At the r2SCAN + spin-orbit coupling level, holes in KClO4 (Pnma) (remark: The holes are so heavy that they may hop rather than move in bands, which the calculation assumes) shows a Seebeck coefficient (1e+18 cm⁻³ doping, 600 K) of 883 uV/K, a Seebeck coefficient (1e+19 cm⁻³ doping, 600 K) of 685 uV/K, a Seebeck coefficient (1e+20 cm⁻³ doping, 600 K) of 486 uV/K and a Seebeck coefficient (1e+21 cm⁻³ doping, 600 K) of 290 uV/K. At the HSE06 + spin-orbit coupling level, positive charge carriers (holes) in scheelite-type CaMoO4 shows a Seebeck coefficient (1e+18 cm⁻³ doping, 600 K) of 815 uV/K, a Seebeck coefficient (1e+19 cm⁻³ doping, 600 K) of 616 uV/K, a Seebeck coefficient (1e+20 cm⁻³ doping, 600 K) of 418 uV/K and a Seebeck coefficient (1e+21 cm⁻³ doping, 600 K) of 222 uV/K. According to HSE06 + spin-orbit coupling, positive charge carriers (holes) in SrLa2O4 (No. 227) has a Seebeck coefficient (1e+18 cm⁻³ doping, 600 K) of 850 uV/K, a Seebeck coefficient (1e+19 cm⁻³ doping, 600 K) of 652 uV/K, a Seebeck coefficient (1e+20 cm⁻³ doping, 600 K) of 454 uV/K and a Seebeck coefficient (1e+21 cm⁻³ doping, 600 K) of 257 uV/K. According to r2SCAN + spin-orbit coupling, positive charge carriers (holes) in CaCd2As2 (No. 164) (remark: The undoped crystal's own electrons and holes change the coefficient by 10 μV/K or more up to 10¹⁸ per cm³ at 900 K, and the second set's often at heavier doping and lower temperature too. Those values hang on the gap, and on giving electrons and holes the same relaxation time. r2SCAN usually makes a gap too narrow. HSE06 gives these bands a gap of 0.87 eV) has a Seebeck coefficient (1e+18 cm⁻³ doping, 600 K) of 543 uV/K, a Seebeck coefficient (1e+19 cm⁻³ doping, 600 K) of 352 uV/K, a Seebeck coefficient (1e+20 cm⁻³ doping, 600 K) of 183 uV/K and a Seebeck coefficient (1e+21 cm⁻³ doping, 600 K) of 68 uV/K. According to HSE06 + spin-orbit coupling, conduction electrons in Ba2Cu2HfS5 (No. 12) has a Seebeck coefficient (1e+18 cm⁻³ doping, 600 K) of -550 uV/K, a Seebeck coefficient (1e+19 cm⁻³ doping, 600 K) of -354 uV/K, a Seebeck coefficient (1e+20 cm⁻³ doping, 600 K) of -175 uV/K and a Seebeck coefficient (1e+21 cm⁻³ doping, 600 K) of -47 uV/K. At the r2SCAN + spin-orbit coupling level, positive charge carriers (holes) in gamma-ZnCl2 shows a Seebeck coefficient (1e+18 cm⁻³ doping, 600 K) of 792 uV/K, a Seebeck coefficient (1e+19 cm⁻³ doping, 600 K) of 594 uV/K, a Seebeck coefficient (1e+20 cm⁻³ doping, 600 K) of 398 uV/K and a Seebeck coefficient (1e+21 cm⁻³ doping, 600 K) of 213 uV/K. At the HSE06 + spin-orbit coupling level, positive charge carriers (holes) in YWN3 (No. 15) shows a Seebeck coefficient (1e+18 cm⁻³ doping, 600 K) of 633 uV/K, a Seebeck coefficient (1e+19 cm⁻³ doping, 600 K) of 435 uV/K, a Seebeck coefficient (1e+20 cm⁻³ doping, 600 K) of 245 uV/K and a Seebeck coefficient (1e+21 cm⁻³ doping, 600 K) of 108 uV/K. According to r2SCAN + spin-orbit coupling, positive charge carriers (holes) in Ba3Al2P4 (No. 62) has a Seebeck coefficient (1e+18 cm⁻³ doping, 600 K) of 672 uV/K, a Seebeck coefficient (1e+19 cm⁻³ doping, 600 K) of 474 uV/K, a Seebeck coefficient (1e+20 cm⁻³ doping, 600 K) of 280 uV/K and a Seebeck coefficient (1e+21 cm⁻³ doping, 600 K) of 105 uV/K.